DFT results

| Formula | Symmetry | Case | Theory | Remark | me* [mₑ] |
|---|---|---|---|---|---|
| Sr7H12Cl2 | P-6, hexagonal | - | r2SCAN meta-GGA | - | 3.00 |
| ZnMoN2 | P6_3/mmc, hexagonal | - | LDA (VWN) | doubtful: the gap is so narrow that the bands may be inverted | 0.50 |
| Cs2LaPuSe4 | P2/m, monoclinic | - | r2SCAN+rVV10 | - | 8.40 |
| Ho2Be2GeO7 | P-42_1m, tetragonal | - | r2SCAN meta-GGA | - | 0.50 |
| BaYCuFeO5 | P4mm | - | r2SCAN+U | - | 0.98 |
| LaMn3Ga4O12 | Im-3, cubic | - | r2SCAN+U | - | 8.80 |
| Cs4CdF6 | R-3c, rhombohedral | - | r2SCAN meta-GGA | - | 0.48 |
| Mg3CdO4 | Cmmm, orthorhombic | - | DFT (PBEsol) | - | 0.27 |
| NaSmGeO4 | Pnma, orthorhombic | - | r2SCAN meta-GGA | - | 0.46 |
| Cs2LiSbBr6 | Fm-3m, cubic | - | r2SCAN+rVV10 | - | 0.52 |
| tetragonal CaTiO3 | - | uniaxial strain ∥ [100]: +2.4% | DFT-LDA | doubtful | 0.85 |
| MgBe2Zn2S5 | R3m, rhombohedral | -3% isotropic strain within the (10-10) plane | r2SCAN meta-GGA | - | 0.43 |
| NaTlBaCl6 | P312, trigonal | - | r2SCAN+rVV10 | - | 1.00 |
| TlInCl2 | P4mm, tetragonal | - | r2SCAN+rVV10 | - | 0.39 |
| AgBS2 | C2/c, monoclinic | - | r2SCAN+rVV10 | - | 0.69 |
| alpha-AgNpO2(SeO3) | - | - | r2SCAN meta-GGA | - | 38.00 |
| Bi2Ti3(PO4)6 | R3 | - | r2SCAN meta-GGA | - | 21.00 |
| Mg2In2Te5 | P-3m1, trigonal | - | r2SCAN+rVV10 | - | 0.16 |
| PbZn7O8 | P3m1, trigonal | +3% isotropic strain within the (0001) plane | DFT (PBEsol) | - | 0.56 |
| LiPdIO6 | P-31c | - | r2SCAN meta-GGA | - | 4.00 |
| Rb2Zn(H2P2O7)2·2H2O | P-1 | - | r2SCAN meta-GGA | - | 0.51 |
| AgVO3 | P21/m | - | r2SCAN meta-GGA | - | 3.30 |
| Ti5Pt4NiGe5 | R3m, rhombohedral | under 3 GPa pressure | r2SCAN meta-GGA | - | 2.35 |
| NbIrS4 | Pmn2_1, orthorhombic | - | r2SCAN+rVV10 | - | 1.20 |
| KMgAuSe2 | Cmme, orthorhombic | - | r2SCAN+rVV10 | - | 0.37 |
| C20H8N2S4 | P2_1, monoclinic | - | r2SCAN+rVV10 | - | 5.30 |
| IrS2 | Pnma | - | r2SCAN meta-GGA | - | 1.40 |
| Cs8O3Br2 | C2/m, monoclinic | - | r2SCAN+rVV10 | - | 0.46 |
| In3GaSe2S2 | Pm | - | r2SCAN meta-GGA | - | 0.24 |
| SrAcON | P4/mmm | - | r2SCAN meta-GGA | - | 0.41 |
| HoErGeBr2 | P3m1, trigonal | - | r2SCAN+rVV10 | - | 0.30 |
| Na2HgGeSSe3 | Cm | - | DFT (PBEsol) | - | 0.14 |